At the r2SCAN+rVV10 level, C14H20N2O3 (C2, monoclinic) shows an electron effective mass along b of 2.6 m_e.
According to DFT-r2SCAN, Sc3Rh7P4 (C2/m, monoclinic) has an ε2 at 3 eV excluding the intraband (Drude) term of 16 and an ε2 at 5 eV excluding the intraband (Drude) term of 8.3.
At the DFT-PBEsol level, ZnGa2SiAs4 (I-42m) (+2% biaxial strain in the (100) plane) shows an energy difference ΔE with respect to the unstrained lattice of 6.147 meV per atom and an average in-plane stress (tensile positive) of 2.187 GPa.
According to r2SCAN + spin-orbit coupling, negative charge carriers (e⁻) in ZrSnO3 (R-3, rhombohedral) has a thermopower at 900 K for a doping level of 1e+18 cm⁻³ of -802 uV/K, a thermopower at 900 K for a doping level of 1e+19 cm⁻³ of -604 uV/K, a thermopower at 900 K for a doping level of 1e+20 cm⁻³ of -406 uV/K and a thermopower at 900 K for a doping level of 1e+21 cm⁻³ of -207 uV/K.